Simulation summary

At the Eliashberg theory (on r2SCAN's linear response, with PBEsol's spin-orbit correction) level, CaIr4Y (No. 187) shows a λ × mean-squared phonon energy from r2SCAN (SOC correction included, if any) of 117 meV² and a logarithmically averaged phonon energy ħω_log of 14.4 meV.
At the r²SCAN level, CGe3Mo5 (No. 193) shows a closest Mo–C contact distance of 2.14 angstrom and a closest Mo–Ge contact distance of 2.60 angstrom.